Simulation summary

Formula & Space group & measured & Method & Density [g/cm³] & E$_{compound}$ − E$_{competing}$ phases [meV atom⁻¹] & E$_{coh}$ [eV atom⁻¹] & Total density of states (TDOS) at E$_F$ [per eV per atom] \\
\hline
chromium heminitride & P$\bar{3}$1m, trigonal & density 6.51 g/cm³ (hexagonal, theoretical density), cohesive energy 4.78 eV per atom (hexagonal, atomization enthalpy at 298 K, thermochemical cycle) & r2SCAN meta-GGA & 6.26 & 170 & 4.33 & 0.34 \\
Ca3N & R-3 & - & r2SCAN meta-GGA & 2.02 & 20 & 3.41 & 0.33 \\